formula	space group	functional	result
MgNb2Se4	C2/m, monoclinic	r²SCAN	energy above hull 35 meV/atom; cohesive energy 4.66 eV/atom; density 5.98 g/cm³
Cs2LiTiSb2	Ibam, orthorhombic	r2SCAN+rVV10	energy above hull 0.0 meV/atom; cohesive energy 2.97 eV/atom; density 4.52 g/cm³; formation energy with spin-orbit coupling -0.690 eV/atom